Simulation summary

amorphous 39ZnO-29.7SnO2-28.7ZrO2-2.6Ga2O3 (mol%)
functional: r2SCAN with HSE06's shift
remark: a learned potential made the glass
n(633 nm): 2.075

a-Si5B51C29N15 (2.797 g/cm3)
functional: r2SCAN with HSE06's shift
remark: a learned potential made the glass; this method failed a lab check: refractive index
n(633 nm): 2.778

a-Si51N38H11 (2.671 g/cm3)
functional: r2SCAN with HSE06's shift
remark: a learned potential made the glass; this method failed a lab check: refractive index
n(633 nm): 2.648

amorphous Sn63Zn37 oxide
functional: r2SCAN with HSE06's shift
remark: a learned potential made the glass
n(633 nm): 2.071

amorphous 53ZnO-47SnO2 (mol%)
functional: r2SCAN with HSE06's shift
remark: a learned potential made the glass
n(633 nm): 2.074

amorphous 81.4ZnO-13In2O3-5.6WO3 (mol%)
functional: r2SCAN with HSE06's shift
remark: a learned potential made the glass
n(633 nm): 2.093